{"compound": "MgHg2Se3", "space_group": "Imm2", "method": "HSE06+SOC", "conductivity-to-relaxation-time ratio (undoped, a direction, 600 K) [×10¹⁸ per Ω m s]": 0.00077, "conductivity-to-relaxation-time ratio (undoped, a direction, 900 K) [×10¹⁸ per Ω m s]": 0.026, "intrinsic σ/τ along b at 600 K [×10¹⁸ per Ω m s]": 0.00060, "intrinsic σ/τ along b at 900 K [×10¹⁸ per Ω m s]": 0.020, "intrinsic c-axis conductivity normalised by the relaxation time τ at 600 K [×10¹⁸ per Ω m s]": 0.00060, "intrinsic c-axis conductivity normalised by the relaxation time τ at 900 K [×10¹⁸ per Ω m s]": 0.021}